First-principles data

GGA-PBE predicts that Zn2Ge2AsP3 (C2) has a volume of the unit cell of 339.8 Å³ and a number of formula units Z of 2.
r²SCAN predicts that Ra2BaWO6 (R-3) has a volume of the unit cell (hexagonal axes) of 526.2 Å³, a number of atoms in the cell of 30 and a volume per atom of 17.54 Å³.